Computed values

Ba(H2Se)(SeH)2 [Pmc21] | diffusion Monte Carlo on cohesion (with LDA's fixed nodes, against r2SCAN+rVV10) | correction by diffusion Monte Carlo to the cohesive energy -0.05 eV per atom
ferroelectric rubidium dihydrogen orthophosphate [Fdd2] | diffusion Monte Carlo on cohesion (with LDA's fixed nodes, against r2SCAN) | correction by diffusion Monte Carlo to the cohesive energy 0.01 eV per atom